Computed values

Crystal & Space group & Case & Functional & Result & measured \\
\hline
MgAl2GeN4 & Pmn2_1 & temperature: 300 & r2SCAN+rVV10 & LTC in the direction of easiest heat flow at 300 K from the phonon Boltzmann equation at the r2SCAN level 92.95 W/(m·K); average LTC at 300 K excluding isotope scattering, from r2SCAN Boltzmann transport calculations 99.01 W/(m·K); four-phonon contribution to the total scattering rate of heat-carrying phonons at 300 K (BTE, r2SCAN) 1.7 %; thermal-conductivity-weighted median phonon mean free path at 300 K from r2SCAN BTE calculations 358.9 nm; phononic thermal conductivity κph parallel to the crystallographic a axis at 300 K from the BTE at the r2SCAN level 92.58 W/(m·K); lattice thermal cond. κ_latt ∥ b (T = 300 K, r2SCAN, Boltzmann eq.) 84.79 W/(m·K) & - \\
CsIO3 & R3m & temperature: 300 & r²SCAN & LTC in the direction of easiest heat flow at 300 K from the phonon Boltzmann equation at the r2SCAN level 1.11 W/(m·K); average LTC at 300 K excluding isotope scattering, from r2SCAN Boltzmann transport calculations 1.07 W/(m·K); four-phonon contribution to the total scattering rate of heat-carrying phonons at 300 K (BTE, r2SCAN) 19.9 %; thermal-conductivity-weighted median phonon mean free path at 300 K from r2SCAN BTE calculations 7.8 nm; phononic thermal conductivity κph parallel to the crystallographic a axis at 300 K from the BTE at the r2SCAN level 1.11 W/(m·K); lattice thermal cond. κ_latt ∥ b (T = 300 K, r2SCAN, Boltzmann eq.) 1.11 W/(m·K) & - \\
LaYO2(O2) & P2_1/m & temperature: 300 & r²SCAN & LTC in the direction of easiest heat flow at 300 K from the phonon Boltzmann equation at the r2SCAN level 7.97 W/(m·K); average LTC at 300 K excluding isotope scattering, from r2SCAN Boltzmann transport calculations 6.73 W/(m·K); four-phonon contribution to the total scattering rate of heat-carrying phonons at 300 K (BTE, r2SCAN) 4.5 %; thermal-conductivity-weighted median phonon mean free path at 300 K from r2SCAN BTE calculations 35.2 nm; phononic thermal conductivity κph parallel to the crystallographic a axis at 300 K from the BTE at the r2SCAN level 6.71 W/(m·K); lattice thermal cond. κ_latt ∥ b (T = 300 K, r2SCAN, Boltzmann eq.) 7.97 W/(m·K) & - \\
ZnBeS2 & P-4m2 & temperature: 300 & r²SCAN & LTC in the direction of easiest heat flow at 300 K from the phonon Boltzmann equation at the r2SCAN level 31.12 W/(m·K); average LTC at 300 K excluding isotope scattering, from r2SCAN Boltzmann transport calculations 30.31 W/(m·K); four-phonon contribution to the total scattering rate of heat-carrying phonons at 300 K (BTE, r2SCAN) 7.0 %; thermal-conductivity-weighted median phonon mean free path at 300 K from r2SCAN BTE calculations 138.2 nm; phononic thermal conductivity κph parallel to the crystallographic a axis at 300 K from the BTE at the r2SCAN level 31.12 W/(m·K); lattice thermal cond. κ_latt ∥ b (T = 300 K, r2SCAN, Boltzmann eq.) 31.12 W/(m·K) & - \\
CdGa2SnP4 & Pc & - & r2SCAN+rVV10 & LTC in the direction of easiest heat flow at 300 K from the phonon Boltzmann equation at the r2SCAN level 25.46 W/(m·K) & - \\
SnS2 & Fd-3m & - & r²SCAN & LTC in the direction of easiest heat flow at 300 K from the phonon Boltzmann equation at the r2SCAN level 6.53 W/(m·K) & - \\
AlSbO4 & Cmmm & temperature: 300 & r²SCAN & LTC in the direction of easiest heat flow at 300 K from the phonon Boltzmann equation at the r2SCAN level 58.41 W/(m·K); average LTC at 300 K excluding isotope scattering, from r2SCAN Boltzmann transport calculations 44.40 W/(m·K); four-phonon contribution to the total scattering rate of heat-carrying phonons at 300 K (BTE, r2SCAN) 2.5 %; thermal-conductivity-weighted median phonon mean free path at 300 K from r2SCAN BTE calculations 72.6 nm; phononic thermal conductivity κph parallel to the crystallographic a axis at 300 K from the BTE at the r2SCAN level 27.70 W/(m·K); lattice thermal cond. κ_latt ∥ b (T = 300 K, r2SCAN, Boltzmann eq.) 45.67 W/(m·K) & - \\
Tl2BaSe2 & R-3m & temperature: 300 & r2SCAN+rVV10 & LTC in the direction of easiest heat flow at 300 K from the phonon Boltzmann equation at the r2SCAN level 1.10 W/(m·K); average LTC at 300 K excluding isotope scattering, from r2SCAN Boltzmann transport calculations 1.04 W/(m·K); four-phonon contribution to the total scattering rate of heat-carrying phonons at 300 K (BTE, r2SCAN) 11.0 %; thermal-conductivity-weighted median phonon mean free path at 300 K from r2SCAN BTE calculations 8.6 nm; phononic thermal conductivity κph parallel to the crystallographic a axis at 300 K from the BTE at the r2SCAN level 1.10 W/(m·K); lattice thermal cond. κ_latt ∥ b (T = 300 K, r2SCAN, Boltzmann eq.) 1.10 W/(m·K) & - \\
ZnGa4P4S & R3m & temperature: 300 & r2SCAN+rVV10 & LTC in the direction of easiest heat flow at 300 K from the phonon Boltzmann equation at the r2SCAN level 39.61 W/(m·K); average LTC at 300 K excluding isotope scattering, from r2SCAN Boltzmann transport calculations 40.18 W/(m·K); four-phonon contribution to the total scattering rate of heat-carrying phonons at 300 K (BTE, r2SCAN) 10.5 %; thermal-conductivity-weighted median phonon mean free path at 300 K from r2SCAN BTE calculations 447.9 nm; phononic thermal conductivity κph parallel to the crystallographic a axis at 300 K from the BTE at the r2SCAN level 39.61 W/(m·K); lattice thermal cond. κ_latt ∥ b (T = 300 K, r2SCAN, Boltzmann eq.) 39.61 W/(m·K) & - \\
wurtzite AlN & P63mc & temperature: 300, grain: 20 & r2SCAN+rVV10 & LTC in the direction of easiest heat flow at 300 K from the phonon Boltzmann equation at the r2SCAN level 359.40 W/(m·K); average LTC at 300 K excluding isotope scattering, from r2SCAN Boltzmann transport calculations 346.77 W/(m·K); four-phonon contribution to the total scattering rate of heat-carrying phonons at 300 K (BTE, r2SCAN) 2.1 %; thermal-conductivity-weighted median phonon mean free path at 300 K from r2SCAN BTE calculations 279.9 nm; phononic thermal conductivity κph parallel to the crystallographic a axis at 300 K from the BTE at the r2SCAN level 359.40 W/(m·K); lattice thermal cond. κ_latt ∥ b (T = 300 K, r2SCAN, Boltzmann eq.) 359.40 W/(m·K) & thermal conductivity 180 W/(m K) (substrate ceramic) \\
BeB2O4 & P-1 & - & r²SCAN & LTC in the direction of easiest heat flow at 300 K from the phonon Boltzmann equation at the r2SCAN level 106.88 W/(m·K); ratio of lattice thermal conductivity to coefficient of linear thermal expansion at 300 K (r2SCAN) 27.52 MW/m & - \\
ZrSn2O6 & Pnnm & temperature: 300 & r²SCAN & LTC in the direction of easiest heat flow at 300 K from the phonon Boltzmann equation at the r2SCAN level 37.55 W/(m·K); average LTC at 300 K excluding isotope scattering, from r2SCAN Boltzmann transport calculations 27.69 W/(m·K); four-phonon contribution to the total scattering rate of heat-carrying phonons at 300 K (BTE, r2SCAN) 3.6 %; thermal-conductivity-weighted median phonon mean free path at 300 K from r2SCAN BTE calculations 69.7 nm; phononic thermal conductivity κph parallel to the crystallographic a axis at 300 K from the BTE at the r2SCAN level 19.55 W/(m·K); lattice thermal cond. κ_latt ∥ b (T = 300 K, r2SCAN, Boltzmann eq.) 23.48 W/(m·K) & - \\
GeSi & R-3m & - & r²SCAN & LTC in the direction of easiest heat flow at 300 K from the phonon Boltzmann equation at the r2SCAN level 71.29 W/(m·K); lattice thermal conductivity enhancement on isotopic purification at 300 K (r2SCAN) 14.6 % & - \\
Pt16Sn15S17 & R3 & temperature: 300 & r²SCAN & LTC in the direction of easiest heat flow at 300 K from the phonon Boltzmann equation at the r2SCAN level 7.71 W/(m·K); average LTC at 300 K excluding isotope scattering, from r2SCAN Boltzmann transport calculations 7.39 W/(m·K); four-phonon contribution to the total scattering rate of heat-carrying phonons at 300 K (BTE, r2SCAN) 3.3 %; thermal-conductivity-weighted median phonon mean free path at 300 K from r2SCAN BTE calculations 140.5 nm; phononic thermal conductivity κph parallel to the crystallographic a axis at 300 K from the BTE at the r2SCAN level 7.09 W/(m·K); lattice thermal cond. κ_latt ∥ b (T = 300 K, r2SCAN, Boltzmann eq.) 7.09 W/(m·K) & - \\
Cu2SiSe3 & Cc & - & r2SCAN+rVV10 & LTC in the direction of easiest heat flow at 300 K from the phonon Boltzmann equation at the r2SCAN level 4.19 W/(m·K) & - \\
BeCdSi2P4 & I-4 & - & r²SCAN & LTC in the direction of easiest heat flow at 300 K from the phonon Boltzmann equation at the r2SCAN level 20.63 W/(m·K); average LTC at 300 K excluding isotope scattering, from r2SCAN Boltzmann transport calculations 21.25 W/(m·K); four-phonon contribution to the total scattering rate of heat-carrying phonons at 300 K (BTE, r2SCAN) 6.0 %; thermal-conductivity-weighted median phonon mean free path at 300 K from r2SCAN BTE calculations 232.5 nm; phononic thermal conductivity κph parallel to the crystallographic a axis at 300 K from the BTE at the r2SCAN level 20.63 W/(m·K); lattice thermal cond. κ_latt ∥ b (T = 300 K, r2SCAN, Boltzmann eq.) 20.63 W/(m·K) & - \\